| formula | space group | theory | volume of the conventional unit cell [Å³] | number of atoms in the cell |
|---|---|---|---|---|
| GaCoFe<sub>5</sub>Ge | Pmm2, no. 25 | DFT (r2SCAN) | 95.52 | 8 |